Task: estimate the DFT (r2SCAN) result for K2NiP2 (Pnma).
Answer: unit cell volume (20 atoms) 503.4 Å³ and volume per atom 25.17 Å³

Q: What does MACE-MPA-0 (machine-learned potential) give for Zr5Nb (C2/m)?
A: The unit cell volume (12 atoms) is 269.2 Å³.

Task: estimate the DFT-PBE result for β-HgS (F-43m).
Answer: unit cell volume 216.4 Å³ and number of formula units Z 4

Q: What does DFT-PBEsol give for HfZrSi2O8 (Amm2)?
A: The unit cell volume (24 atoms) is 267.2 Å³.

Q: What does r2SCAN+rVV10 give for (NO)F·3HF (Cc)?
A: The unit cell volume is 358.6 Å³ and the number of formula units Z is 4.

Task: estimate the DFT (r2SCAN) result for MoFeP (Pnma).
Answer: unit cell volume (12 atoms) 143.3 Å³ and volume per atom 11.94 Å³

Task: estimate the WC result for NiAs-type BaO (P63/mmc).
Answer: unit cell volume (Z = 2) 79.86 Å³

Task: estimate the hybrid DFT (HSE06) result for La7Y24AlO48 (R-3).
Answer: unit cell volume (hexagonal axes) 3677 Å³ and number of atoms in the cell 240

Task: estimate the r2SCAN+rVV10 result for LiMg2AlO4 (Cmmm).
Answer: unit cell volume (Z = 2) 138.2 Å³ and volume per atom 8.640 Å³

Task: estimate the DFT-PBEsol result for CuSbS2 (Pmn21).
Answer: unit cell volume (Z = 2) 161.7 Å³

Q: What does WC give for dhcp Pd?
A: The unit cell volume is 58.61 Å³ and the number of atoms in the cell is 4.

Task: estimate the DFT-PBE result for defect chalcopyrite CdGa2Te4 (I-4).
Answer: unit cell volume 472.5 Å³ and number of atoms in the cell 14

Q: What does r2SCAN+D3(BJ)-ATM give for SrGaAlS4 (P4/nbm)?
A: The unit cell volume (Z = 2) is 324.4 Å³ and the volume per atom is 23.17 Å³.

Task: estimate the DFT-PBEsol result for ScV2B6 (P63/mmc).
Answer: unit cell volume (18 atoms) 148.6 Å³

Q: What does DFT (LDA) give for löllingite (FeAs2)?
A: The unit cell volume is 86.32 Å³, the number of formula units Z is 2 and the volume per atom is 14.39 Å³.

Q: What does optPBE-vdW give for BaBiCuS3 (Cmcm)?
A: The unit cell volume is 590.2 Å³ and the number of formula units Z is 4.

Task: estimate the DFT (LDA) result for K2FeGe3Se8 (P21).
Answer: unit cell volume 1454 Å³, number of atoms in the cell 56 and volume per atom 25.96 Å³

Q: What does rev-vdW-DF2 give for AlPSiS (P3m1)?
A: The unit cell volume is 85.02 Å³, the number of formula units Z is 1 and the volume per atom is 21.26 Å³.

Q: What does PET-MAD-S 1.6 (machine-learned potential) give for hexagonal TaB2?
A: The unit cell volume (Z = 1) is 27.36 Å³.

Q: What does hybrid DFT (HSE06) give for K2La4Al3Nb2WO18 (P-3)?
A: The unit cell volume (30 atoms) is 355.5 Å³.

Q: What does hybrid DFT (HSE06) give for Mg2GaAl2 (P2/m)?
A: The unit cell volume is 94.21 Å³ and the number of formula units Z is 1.

Q: What does MACE-MPA-0 (machine-learned potential) give for monoclinic CoGe (C2/m)?
A: The unit cell volume is 211.5 Å³ and the number of atoms in the cell is 16.

Task: estimate the MACE-MPA-0 (machine-learned potential) result for CaLaPd6Au4 (Immm).
Answer: unit cell volume (24 atoms) 474.8 Å³ and volume per atom 19.79 Å³

Task: estimate the HSE06+D3(BJ) result for Na2ThBr6 (P-31m).
Answer: unit cell volume 282.9 Å³ and number of formula units Z 1

Task: estimate the DFT (r2SCAN) result for Na3AuS2 (R-3c).
Answer: unit cell volume (hexagonal axes, Z = 6) 833.0 Å³ and volume per atom 23.14 Å³

Task: estimate the DFT (r2SCAN) result for CaMgPd (Pnma).
Answer: unit cell volume 268.2 Å³ and number of atoms in the cell 12

Task: estimate the r2SCAN+rVV10 result for Bi3AmS6 (P21/m).
Answer: unit cell volume (Z = 2) 506.4 Å³

Task: estimate the MACE-MPA-0 (machine-learned potential) result for CdZn5Te6 (P3m1).
Answer: unit cell volume 371.5 Å³, number of formula units Z 1 and volume per atom 30.95 Å³

Q: What does r2SCAN+D3(BJ) give for TiSn2Te6 (P-31m)?
A: The unit cell volume (Z = 1) is 276.7 Å³.

Q: What does PET-MAD-S 1.6 (machine-learned potential) give for Hf2TaTiSi8 (Pm)?
A: The unit cell volume is 182.8 Å³, the number of atoms in the cell is 12 and the volume per atom is 15.24 Å³.

Q: What does GFN1-xTB (tight binding) give for ZrTi5N6 (P-3m1)?
A: The unit cell volume is 111.3 Å³ and the number of formula units Z is 1.

Q: What does DFT (r2SCAN) give for LaVOSe2 (C2/m)?
A: The unit cell volume is 388.0 Å³ and the number of atoms in the cell is 20.